Simulation summary

formula & space group & system & method & remark & result \\
\hline
kotoite-type Mg$_{3}$(BO$_{3}$)$_{2}$ & - & substitutional germanium impurity at the boron site (GeB) & HSE06 & - & (-/+) charge transition level above the VBM 4.71 eV; (-/+) charge transition level below the CBM 2.56 eV \\
Al$_{2}$Mo$_{3}$O$_{12}$ & Pbcn & substitutional magnesium impurity at the aluminum site (MgAl) & r²SCAN with HSE06 band edges & - & (-/0) charge transition level above the VBM 1.09 eV; (-/0) charge transition level below the CBM 4.20 eV \\
h-BN & - & carbon–boron defect pair (CN–BN) & PBE0 & - & (0/+) charge transition level above the VBM 2.30 eV; (-/0) charge transition level above the VBM 3.41 eV; (2-/-) charge transition level above the VBM 5.03 eV \\
Sr$_{2}$VN$_{3}$ & C2/c & substitutional molybdenum impurity at the vanadium site (Mo$_{V}$) & DD-RSH-CAM & further charges may be stable & (0/+) charge transition level above the VBM 2.32 eV; (0/+) charge transition level below the CBM 0.73 eV \\
2H-WS2 & P63/mmc & S vacancy & HSE06 & - & (-/0) charge transition level above the VBM 1.30 eV; (-/0) charge transition level below the CBM 0.36 eV \\
InP & - & carbon–carbon defect pair (CP–CP) & HSE06 & at or just beyond a band edge in HSE06 & (2+/4+) charge transition level above the VBM -0.08 eV; (2+/4+) charge transition level below the CBM 1.43 eV \\
thortveitite-type Sc$_{2}$Ge$_{2}$O$_{7}$ & C2/m & antisite germanium on the scandium sublattice (GeSc) & r²SCAN with HSE06 band edges & The perfect crystal gains by a distortion that a defect or a carrier set off in another calculation, so it is probably unstable at 0 K, and these numbers are for the undistorted form & (-/+) charge transition level above the VBM 4.05 eV; (-/+) charge transition level below the CBM 2.28 eV \\
alpha-CuAlCl$_{4}$ & - & antisite aluminum on the copper sublattice (AlCu) & HSE06 & further charges may be stable & (0/2+) charge transition level above the VBM 1.59 eV; (0/2+) charge transition level below the CBM 2.90 eV \\
MgCd$_{2}$ZnSe$_{4}$ & I$\bar{4}$ & substitutional nitrogen impurity at the selenium site (NSe) & HSE06 & - & (-/+) charge transition level above the VBM 0.43 eV; (-/+) charge transition level below the CBM 1.80 eV \\
CaBi$_{6}$V$_{4}$O$_{20}$ & P$\bar{1}$ & substitutional cobalt impurity at the vanadium site (Co$_{V}$), Wyckoff 2i, at 0.34 0.38 0.25 in direct coordinates & HSE06 & - & (0/+) charge transition level above the VBM 0.30 eV; (0/+) charge transition level below the CBM 3.68 eV; (-/0) charge transition level above the VBM 0.66 eV; (-/0) charge transition level below the CBM 3.32 eV; (2-/-) charge transition level above the VBM 1.56 eV; (2-/-) charge transition level below the CBM 2.42 eV \\
AgZnAsO4 & I-4 & F on O's site & r²SCAN with HSE06 band edges & - & (-/+) charge transition level above the VBM 2.07 eV; (-/+) charge transition level below the CBM 0.73 eV \\
alpha-TeO$_{2}$ & P4$_{1}$2$_{1}$2 & substitutional tin impurity at the tellurium site (SnTe) & DD-RSH-CAM & further charges may be stable & (-/0) charge transition level above the VBM 2.68 eV; (-/0) charge transition level below the CBM 2.25 eV; (2-/-) charge transition level above the VBM 2.70 eV; (2-/-) charge transition level below the CBM 2.23 eV \\
Li4TaNb3O12 & R3 & Cr on Li's site, site 3a at 0 0 0.5 & DD-RSH-CAM & further charges may be stable & (+/2+) charge transition level above the VBM 5.05 eV \\
CuPt-ordered Ga$_{0.5}$Al$_{0.5}$As & R3m & substitutional silicon impurity at the gallium site (SiGa) & r²SCAN with HSE06 band edges & - & (0/+) charge transition level above the VBM 1.70 eV; (0/+) charge transition level below the CBM 0.01 eV \\
KAsF$_{6}$ & R$\bar{3}$m & substitutional neodymium impurity at the potassium site (NdK) & HSE06 & further charges may be stable; 4f levels left out & (0/2+) charge transition level above the VBM 4.51 eV; (0/2+) charge transition level below the CBM 3.45 eV \\
ordered Mg$_{0.75}$Cd$_{0.25}$Te & P$\bar{4}$m2 & substitutional lithium impurity at the cadmium site (LiCd) & r²SCAN+rVV10 with HSE06 band edges & further charges may be stable & (-/0) charge transition level above the VBM 0.62 eV; (-/0) charge transition level below the CBM 2.15 eV \\